Calculated properties

Task: estimate the r2SCAN+rVV10 result for Nb(110)/1L-GeSe (remark: the sheet didn't stay whole).
Answer: W<sub>ad</sub> (unrelaxed) 4.19 J/m², interlayer distance 2.03 Å, WF of the contact 4.71 eV and VL shift on addition of the two-dimensional layer 0.0397 eV

Q: What does r2SCAN+rVV10 give for Rh(111)/1L-MoSSe (Se side down)?
A: The W<sub>ad</sub> (unrelaxed) is 1.39 J/m², the interlayer distance is 2.37 Å, the WF of the contact is 5.23 eV and the VL shift on addition of the two-dimensional layer is 0.117 eV.

Q: What does r2SCAN+rVV10 give for monolayer WSe2 on IrTe2?
A: The W<sub>ad</sub> (unrelaxed) is 0.330 J/m², the interlayer distance is 3.429 Å, the WF of the contact is 5.086 eV and the VL shift on addition of the two-dimensional layer is -0.381 eV.

Q: What does r2SCAN+rVV10 give for Ag(110)/1L-PdS<sub>2</sub>?
A: The W<sub>ad</sub> (unrelaxed) is 0.827 J/m², the interlayer distance is 2.315 Å, the WF of the contact is 4.229 eV and the VL shift on addition of the two-dimensional layer is 0.198 eV.

Q: What does r2SCAN+rVV10 give for monolayer GaSe on V(110) (remark: the sheet didn't stay whole)?
A: The W<sub>ad</sub> (unrelaxed) is 3.643 J/m², the interlayer distance is 2.016 Å, the WF of the contact is 5.058 eV and the VL shift on addition of the two-dimensional layer is -0.194 eV.

Q: What does r2SCAN+rVV10 give for Ti<sub>2</sub>CCl<sub>2</sub>/1L-α-In<sub>2</sub>Se<sub>3</sub> (tetrahedral In down)?
A: The W<sub>ad</sub> (unrelaxed) is 0.220 J/m², the interlayer distance is 3.447 Å, the WF of the contact is 4.643 eV and the VL shift on addition of the two-dimensional layer is 1.413 eV.

Task: estimate the r2SCAN+rVV10 result for PtTe/1L-MoTe<sub>2</sub>.
Answer: W<sub>ad</sub> (unrelaxed) 0.343 J/m², interlayer distance 3.58 Å, WF of the contact 4.773 eV and VL shift on addition of the two-dimensional layer -0.123 eV

Q: What does r2SCAN+rVV10 give for VS<sub>2</sub>/1L-MoSSe (S side down)?
A: The W<sub>ad</sub> (unrelaxed) is 0.343 J/m², the interlayer distance is 3.13 Å, the WF of the contact is 5.69 eV and the VL shift on addition of the two-dimensional layer is -0.881 eV.

Task: estimate the r2SCAN+rVV10 result for Cu(100)/1L-MoSi<sub>2</sub>N<sub>4</sub>.
Answer: W<sub>ad</sub> (unrelaxed) 0.501 J/m², interlayer distance 2.845 Å, WF of the contact 4.601 eV and VL shift on addition of the two-dimensional layer -0.989 eV

Task: estimate the r2SCAN+rVV10 result for Cu<sub>3</sub>Au(111)/1L-GaS.
Answer: W<sub>ad</sub> (unrelaxed) 0.513 J/m², interlayer distance 2.595 Å, WF of the contact 4.894 eV and VL shift on addition of the two-dimensional layer -0.775 eV

Q: What does r2SCAN+rVV10 give for TaSe<sub>2</sub>/1L-SnO?
A: The W<sub>ad</sub> (unrelaxed) is 0.247 J/m², the interlayer distance is 3.53 Å, the WF of the contact is 5.61 eV and the VL shift on addition of the two-dimensional layer is -0.415 eV.

Q: What does r2SCAN+rVV10 give for monolayer PtS2 on HfSiS?
A: The W<sub>ad</sub> (unrelaxed) is 0.294 J/m², the interlayer distance is 3.20 Å, the WF of the contact is 4.73 eV and the VL shift on addition of the two-dimensional layer is 0.240 eV.